Calculated properties

| formula | space group | functional | remark | mean discharge potential against lithium with a lower cut-off of 1.5 V from the random-phase approximation (RPA) [V] |
|---|---|---|---|---|
| Ba2SnF8 | C2/m | the RPA on a reaction (on r2SCAN's orbitals, with some energies from r2SCAN) | from its rivals | 2.86 |